Calculated properties

r2SCAN meta-GGA run on (110)-oriented Be2Si2As3P surface (C2, No. 5), a half-occupied layer of As termination above Be, As and Si, from the bulk band edges finished: surface ionization energy = 4.9 eV